{"formula": "ordered K0.75Li0.25Br", "sg": "Pm-3m", "xc": "PBEsol", "remark": "doubtful: the cell and its end members may not have kept one structure", "E_mix (ref. LiBr and KBr, both Fm-3m) [meV atom⁻¹]": 80.05}